compound, space group, theory, remark, result
CaTe, "P63/mmc, #194", r2SCAN+rVV10, -, total spin moment 0.00 μB/formula unit
rock-salt STm, -, PBE, 4f moments left out, total magnetization per formula unit 0.00 μB
As6Co4Ga6IrMnO18Sr12, "C222, #21", r²SCAN, -, magnetic moment 0.00 μB per formula unit
eskolaite (Cr2O3), -, PBE+D3, in its own antiferromagnetic order, magnetic moment 0.00 μB per formula unit
AlF, "P4/nmm, #129", r²SCAN, -, total magnetic moment 0.00 μB per formula unit
Fe3TlO4, I4/m, PBE+U, -, total magnetic moment 0.00 μB per formula unit
cubic GeTe, Fm-3m, vdW-DF3-opt2, -, magnetic moment 0.00 μB/formula unit
Ta3NiO8, Cm, MS0, another spin order may be lower, magnetic moment 2.00 μB/formula unit